Computed values

Task: estimate the r²SCAN + spin-orbit coupling result for BaTi4Te8 in R-3m.
Answer: μ₀M_spin 0.06 T

Q: What does r²SCAN+rVV10 give for cubic ScAuSn(110) grown on tetragonal Sr2TiO4(001)?
A: The ideal work of separation is 1.24 J m⁻², the minimum interfacial distance is 1.88 Å and the interface dipole is 3.14 eV.